First-principles data

formula, system, method, remark, "ΔV_dopant (electron energy, SiO2 − Si) [eV]"
"substitutional P at the SiO2/Si(001) interface, Si site, dimer model", 1.69×10¹⁴ per cm², r2SCAN, includes band bending; an idealized interface; this method failed its lab check, -0.43